According to r2SCAN, Sr2N2Cl in C2/c (-1% biaxial strain in the (001) plane) has a longest distance from N to its first shell of neighbours of 1.313 Å and a strain normal to the (001) plane of 0.672 %.
At the r2SCAN level, beta-Y2NCl3 in C2/m (+1.2% uniaxial strain along [010]) shows a longest distance from N to its first shell of neighbours of 2.303 Å and a mean transverse strain of -0.393 %.
At the r2SCAN level, Cr2VTiN4 in Pmmm (external pressure of 6 GPa) shows a longest distance from N to its first shell of neighbours of 2.094 Å and a change in volume of -2.164 %.
According to r2SCAN, Al2In2N3Sb in Pm ((100) plane strained biaxially by -1.5%) has a longest distance from N to its first shell of neighbours of 1.979 Å and a strain normal to the (100) plane of 1.246 %.
According to r2SCAN, HfY5N6 in C2/m (external pressure of 15 GPa) has a longest distance from N to its first shell of neighbours of 2.456 Å and a change in volume of -6.741 %.